First-principles data

Formula	Symmetry	Theory	Direct absorption edge (α = 1 μm⁻¹) [eV]	Calculated energy difference ΔE (absorption onset minus band gap) [eV]	Direct absorption edge (α = 10 μm⁻¹) [eV]	α_direct at λ = 589 nm [per μm]	Ideal solar cell efficiency η (thickness L = 0.5 μm, direct absorption) [%]
La2O2Se	P-3m1	r2SCAN shifted to the HSE06 gap	3.97	0.59	4.33	0.00	0.1
18R-ZnS	-	r2SCAN shifted to the HSE06 gap	3.43	0.03	4.63	0.00	1.5
Mg2CoNb2O8	C2/c	r2SCAN+U shifted to the HSE06 gap	4.13	0.19	4.58	0.00	0.0
C18H12Cl3OP	P-1	r2SCAN+rVV10 shifted to the HSE06 gap	4.51	0.03	4.83	0.00	0.0
Rb4SnGeSe6	P1	r2SCAN+rVV10 shifted to the HSE06 gap	2.89	0.13	3.29	0.00	5.8
C19H15NO2	P-1	r2SCAN+rVV10 shifted to the HSE06 gap	2.80	0.10	2.97	0.00	4.6
GdSeI	Pmmn	r2SCAN+rVV10 shifted to the HSE06 gap	3.29	0.20	3.45	0.00	2.3
CaCuO2	Cmmm	r2SCAN shifted to the HSE06 gap	3.47	0.59	3.51	0.00	1.2